Within r2SCAN with spin–orbit coupling, CB electrons in Y₂SeS₂ [Immm] is found to have a thermopower at 300 K for a doping level of 1e+18 cm⁻³ of -429 μV K⁻¹, a thermopower at 300 K for a doping level of 1e+19 cm⁻³ of -237 μV K⁻¹, a thermopower at 300 K for a doping level of 1e+20 cm⁻³ of -87 μV K⁻¹ and a thermopower at 300 K for a doping level of 1e+21 cm⁻³ of -41 μV K⁻¹.